With r2SCAN meta-GGA, we obtain for CoPd₅P [P4/mmm, tetragonal] a net magnetic moment μ of 0.42 μ_B/atom.
Calculations on GaVSe4 [P-1] with HSE06 hybrid DFT yield a net magnetic moment μ of 0.10 μ_B/atom.
Calculations on Mg₃Rh₄Al [R3̄m, rhombohedral] with r2SCAN meta-GGA yield a net magnetic moment μ of 0.00 μ_B/atom.
Calculations on Ca₄GdO(BO₃)₃ [Cm, monoclinic] with DFT-LDA (remark: in its own antiferromagnetic order) yield a net magnetic moment μ of 0.00 μ_B/atom.
With r2SCAN meta-GGA, we obtain for SrMn₂As₂ [Pnma, orthorhombic] a net magnetic moment μ of 0.00 μ_B/atom.
Calculations on RbEuMnO₃ [Cmcm, orthorhombic] with r²SCAN+U yield a net magnetic moment μ of 0.00 μ_B/atom.
Calculations on BiCrO₃ [Pnma, orthorhombic] with r²SCAN+U yield a net magnetic moment μ of 0.00 μ_B/atom. Measurements on BiCrO3 (C2/c) find a saturation moment per atom of 0.01 μB (in a saturating field, approximate weak net moment of antiferromagnet, below 120 K).
With r²SCAN+U+rVV10, we obtain for Rb₂NaCu₂Br₆ [C2/m, monoclinic] a net magnetic moment μ of 0.09 μ_B/atom.
With r2SCAN meta-GGA, we obtain for KNaSmTaO₅ [P4/nmm, tetragonal] (remark: 4f moments left out) a net magnetic moment μ of 0.00 μ_B/atom.
Calculations on Y2MnFeCl2 [P3m1] with r²SCAN+rVV10 yield a net magnetic moment μ of 0.07 μ_B/atom.
Calculations on CaRuSi [P4/nmm, tetragonal] with r2SCAN meta-GGA yield a net magnetic moment μ of 0.00 μ_B/atom.
Calculations on Ag₂CdSiSe₂S₂ [Pc, monoclinic] with r2SCAN meta-GGA yield a net magnetic moment μ of 0.00 μ_B/atom.
With r2SCAN meta-GGA, we obtain for Ho₂HfPt₉ [P4/mmm, tetragonal] (remark: 4f moments left out) a net magnetic moment μ of 0.00 μ_B/atom.
With rev-vdW-DF2, we obtain for MgAl₂SiN₄ [I4̄2m, tetragonal] a net magnetic moment μ of 0.00 μ_B/atom.
Calculations on YV₆W [I4/mmm, tetragonal] with r2SCAN meta-GGA yield a net magnetic moment μ of 0.00 μ_B/atom.
Calculations on ScCrO₃ [Pnma, orthorhombic] with r2SCAN meta-GGA yield a net magnetic moment μ of 0.00 μ_B/atom.
With HSE06 hybrid DFT, we obtain for the (110) face of Cd₂Mn₃O₈ [C2/m, monoclinic] (15.1 Å thin film) (remark: not the ground state) a net magnetic moment μ of 0.69 μ_B/atom.
Calculations on PuIrSn [P-62m] with r2SCAN meta-GGA yield a net magnetic moment μ of 0.00 μ_B/atom.
With HSEsol, we obtain for Cs4Na2Li2Cu2Ga2Se5S3 [C2] a net magnetic moment μ of 0.00 μ_B/atom.
Calculations on V₆MoFe [P4/mmm, tetragonal] with r2SCAN meta-GGA yield a net magnetic moment μ of 0.00 μ_B/atom.
With r²SCAN+rVV10, we obtain for RuIrO₅ [P2₁, monoclinic] a net magnetic moment μ of 0.00 μ_B/atom.
With r²SCAN+rVV10, we obtain for Sn2Te3 [P4/nmm] a net magnetic moment μ of 0.00 μ_B/atom.
Calculations on Fe3NiPt6 [P21/m] with r2SCAN meta-GGA yield a net magnetic moment μ of 1.33 μ_B/atom.
Calculations on RuNi₂Cu₅ [C2/m, monoclinic] with DFT (PBEsol) yield a net magnetic moment μ of 0.18 μ_B/atom.
With r2SCAN meta-GGA, we obtain for Li₃Ti₄SbO₁₂ [R3, rhombohedral] a net magnetic moment μ of 0.00 μ_B/atom.
With r2SCAN meta-GGA, we obtain for FeCu₂ [Fmmm, orthorhombic] (remark: not the ground state) a net magnetic moment μ of 0.00 μ_B/atom.
With SCAN+rVV10, we obtain for FeIr₄AgGa₂ [P4/mmm, tetragonal] a net magnetic moment μ of 0.53 μ_B/atom.
With r²SCAN+rVV10, we obtain for Sr₂Ru₃O₁₀ [C2/m, monoclinic] a net magnetic moment μ of 0.00 μ_B/atom.
Calculations on Ba3Sn2O7 [I4/mmm] with r2SCAN meta-GGA yield a net magnetic moment μ of 0.00 μ_B/atom.
Calculations on ScTeI₇ [P6₃/mmc, hexagonal] with r²SCAN+rVV10 yield a net magnetic moment μ of 0.07 μ_B/atom.
Calculations on Na₃LiTcO₅ [P1̄, triclinic] with r2SCAN meta-GGA yield a net magnetic moment μ of 0.00 μ_B/atom.
With r2SCAN meta-GGA, we obtain for Sc₂Ni₃ [Cmce, orthorhombic] a net magnetic moment μ of 0.00 μ_B/atom.